[r²SCAN+D3(BJ)] In2PAs (P-4m2): unit cell volume (4 atoms) = 106.8 Å³, volume per atom = 26.69 Å³
[DFT-HSE06] Al3B2NAs4 (R3m): unit cell volume (hexagonal axes) = 490.8 Å³, number of atoms in the cell = 30, volume per atom = 16.36 Å³
[SCAN+rVV10] CsRbSn2O3 (R-3m): unit cell volume (hexagonal axes) = 510.7 Å³, number of atoms in the cell = 21
[SCAN] LaTeCl (P4/nmm): unit cell volume = 172.1 Å³, number of formula units Z = 2, volume per atom = 28.68 Å³